Computed values

| crystal | space group | system | method | result |
|---|---|---|---|---|
| Fr3Rb2IO6 | C2/m | - | r2SCAN | energy above the convex hull 4 meV atom⁻¹; calculated density 6.62 g/cm³; SOC-corrected formation energy -1.231 eV atom⁻¹ |
| CsMgNbO4 | F-43m | - | r2SCAN | calculated density 3.20 g/cm³; signed distance to the hull of all other phases (positive above) 52 meV atom⁻¹; cohesive energy (E_coh) 5.63 eV atom⁻¹ |
| (010) LuHOSe surface | P21/m | film thickness 7.8 Å | AM05 | surface ionisation energy 4.7 eV |
| Zr2CoRu | P4/mmm | - | r2SCAN | B_0 161 GPa |